DFT results

La₂CoRhO₆ (space group R3̄, #148) by r2SCAN => unit cell volume (hexagonal axes, Z = 3) 363.6 Å³, volume per atom 12.12 Å³
YNb₄N₅ (space group R3̄m, #166) by r2SCAN => unit cell volume (hexagonal axes, Z = 3) 336.0 Å³, volume per atom 11.20 Å³
rock-salt LaSb (space group Fm-3m) by vdW-DF-cx => unit cell volume (Z = 4) 270.3 Å³
Zr₆ZnGa (space group Pm3̄, #200) by r2SCAN => unit cell volume 165.8 Å³, number of atoms in the cell 8
CaAu₂ (space group P6/mmm, #191) by r2SCAN+rVV10 => unit cell volume 66.06 Å³, number of formula units Z 1, volume per atom 22.02 Å³
TaTiGe (space group P-62m) by MACE-MPA-0 (machine-learned potential) => unit cell volume 144.9 Å³, number of formula units Z 3
Mn₄AlSiO₈ (space group P1̄, #2) by PBE+U => unit cell volume 332.1 Å³, number of formula units Z 2, volume per atom 11.86 Å³
BiAsSe₃ (space group R3m, #160) by r2SCAN+D3(BJ) => unit cell volume (hexagonal axes) 387.5 Å³, number of formula units Z 3, volume per atom 25.83 Å³
TiMoH (space group Cm, #8) by PET-OMAD-S (machine-learned potential) => unit cell volume (6 atoms) 66.30 Å³
Cu2CdGeSSe3 (space group Cm) by r2SCAN => unit cell volume (16 atoms) 355.4 Å³
cubic double perovskite Ba₂FeMoO₆ by MACE-MPA-0 (machine-learned potential) => unit cell volume 552.8 Å³, number of atoms in the cell 40, volume per atom 13.82 Å³
TaPb2 (space group Fddd) by PET-OMAD-S (machine-learned potential) => unit cell volume 1130 Å³, number of formula units Z 16
Ti₅CuBi₃ (space group P6₃/mcm, #193) by r2SCAN => unit cell volume (18 atoms) 336.2 Å³
Al₂SSeTe (space group Cm, #8) by HSE06 => unit cell volume 268.0 Å³, number of atoms in the cell 10, volume per atom 26.80 Å³
BaCu₂Ga₅ (space group C2/m, #12) by HSE06 => unit cell volume 304.7 Å³, number of atoms in the cell 16
Ba₂InTaO₆ (space group P4/mmm, #123) by MACE-MPA-0 (machine-learned potential) => unit cell volume 149.3 Å³, number of formula units Z 1
CuTl₃P₂Te₂ (space group P4̄m2, #115) by HISS => unit cell volume (8 atoms) 229.4 Å³, volume per atom 28.68 Å³
In4As2NP (space group Cm) by LDA => unit cell volume 374.2 Å³, number of formula units Z 2
ordered Mg₀.₅Cd₀.₅Al₂O₄ (space group F4̄3m, #216) by MACE-MPA-0 (machine-learned potential) => unit cell volume 576.3 Å³, number of atoms in the cell 56, volume per atom 10.29 Å³
CsIrSe₂ (space group R3̄m, #166) by PBEsol => unit cell volume (hexagonal axes, 12 atoms) 295.4 Å³
Ti₂FeIr₂AgAl₂ (space group P4̄m2, #115) by r2SCAN => unit cell volume 114.8 Å³, number of atoms in the cell 8
olivine-type Cd₂GeO₄ by rVV10 => unit cell volume 401.5 Å³, number of formula units Z 4, volume per atom 14.34 Å³
MgSn2WO6 (space group R3) by HSE06 (remark: doubtful) => unit cell volume (hexagonal axes, Z = 3) 396.8 Å³
ordered Zr₀.₂₅Ti₀.₇₅O₂ (space group Pm, #6) by PBE => unit cell volume (12 atoms) 216.2 Å³